DFT results

With r²SCAN, we obtain for Ge6Rh7Sc4 in Im-3m, cubic a DOS at EF of 0.44 per eV per atom.
With r²SCAN, we obtain for AsF6Tl in R-3, rhombohedral (-3% isotropic strain within the (11-20) plane) a lowest zone-center optical phonon frequency (negative if imaginary) of 44.57 cm-1, a relative permittivity εr (electronic contribution, averaged over directions) of 2.432 and a long-wavelength index of refraction (isotropic average) of 1.559.
Calculations on AsO7P2 in P1, triclinic with r²SCAN (remark: signs depend on the cell's orientation) yield an electrooptic constant r11 of 7.70 pm/V, an electrooptic constant r31 of 7.58 pm/V, an electrooptic constant r53 of 4.58 pm/V, an electrooptic constant r21 of 4.40 pm/V, an electrooptic constant r43 of 3.42 pm/V and an electrooptic constant r33 of 3.27 pm/V.
With r²SCAN, we obtain for Ba5Sr3 in Cmmm, orthorhombic an energy above hull (E_hull) of 0.0 meV per atom, an atomization energy per atom of 1.97 eV/atom and a crystallographic density Dx of 3.11 g/cm^3.
With r²SCAN+rVV10, we obtain for monoclinic Ba2ZnO3(001) covered by cubic ZrOS(100) a work of separation per unit area of 2.07 J m-2, a shortest interfacial contact distance of 1.94 Å and an interfacial dipole shift of 1.45 eV.
With r²SCAN, we obtain for K2AlF5·H2O in Cmcm, orthorhombic an elastic tensor component C11 of 23.0 GPa, an elastic tensor component C12 of 20.7 GPa, an elastic tensor component C13 of 8.5 GPa, an elastic tensor component C22 of 55.4 GPa, an elastic tensor component C23 of 29.3 GPa and an elastic tensor component C33 of 97.1 GPa.
With r²SCAN, we obtain for Ce2GaAl5 in Amm2 a computed Eg of 0.00 eV.
With r²SCAN, we obtain for Cu8Sc3Zn in R3m, rhombohedral an average volume of scandium atoms by Bader partitioning of 11.2 Å³, an average volume of copper atoms by Bader partitioning of 15.1 Å³ and an average volume of zinc atoms by Bader partitioning of 15.9 Å³.
Calculations on LaP3Sr3 in P2_13, cubic (at T = 600 K) with r²SCAN+rVV10 yield a lattice component of thermal conductivity (κl) of 1.1 W/m·K, a monoisotopic lattice thermal conductivity of 1.1 W/m·K, a κL at 100 nm grain size of 0.95 W/m·K, a thermal diffusivity due to phonons of 0.73 mm²/s, a constant-volume heat capacity of 1.48 MJ/(m³ K) and an anharmonic phonon line width in % of frequency (heat-capacity-weighted average) of 4.3.
Calculations on A15 Mo3Si with r²SCAN+D3 yield an elastic stiffness c33 of 518 GPa, an elastic stiffness c44 of 125 GPa and an elastic stiffness c66 of 125 GPa. As measured, it has a C44 of 130 GPa (single crystal, nanoindentation).
With r²SCAN+rVV10 shifted to the HSE06 gap, we obtain for C8H4N2O2 in P2_1/c, monoclinic a nb(589 nm) of 1.66, a refractive index n for 589 nm light polarised at 21° to the c axis of 1.92 and a refractive index at 589 nm for light polarized at 29° to a of 2.23.
Calculations on a Te vacancy defect (Vac_Te) in Bi4SnTe7 in P-3m1, trigonal (Wyckoff position 2d (1/3, 2/3, 0.65), most favorable growth conditions for the defect) with r²SCAN+rVV10 with HSE06 band edges (remark: further charges may be stable) yield a defect formation energy at mid-gap of 1.32 eV.
Calculations on F on O's site next to a vacancy of O in beta-Ga2O3 in C2/m with r²SCAN yield a (3+/+) CTL above the VBM of 1.31 eV.
Calculations on LiNiCo2F8 in Cmmm with r²SCAN+U yield a principal component of the electric field gradient at the lithium site of -0.04 ×10²¹ V/m², a principal component of the electric field gradient at the nickel site of 0.47 ×10²¹ V/m², an EFG asymmetry parameter η at the Ni site of 0.20, a Ni quadrupolar coupling constant CQ (absolute value) of 1.84 MHz, a frequency of the uppermost Ni NQR line of 0.927 MHz and a principal component of the electric field gradient at the cobalt site of 11.5 ×10²¹ V/m².
Calculations on Cd6S5Te in P3m1, trigonal with r²SCAN yield a lowest zone-center optical phonon frequency (negative if imaginary) of 20.46 cm-1, a mean κ_lat (T = 300 K) of 4.708 W/m·K, a κL (⊥ c, 300 K) of 5.494 W/m·K and an average κL at room temperature (isotopically pure) of 4.849 W/m·K.
Calculations on an O self-interstitial (O_i) in La2O6S in C2/c, monoclinic with r²SCAN with HSE06 band edges yield a (2+/+) CTL above the VBM of 0.99 eV, a (2+/+) CTL below the CBM of 5.81 eV, a (+/0) CTL above the VBM of 1.01 eV, a (+/0) CTL below the CBM of 5.78 eV, a (0/−) CTL above the VBM of 3.23 eV and a (0/−) CTL below the CBM of 3.56 eV.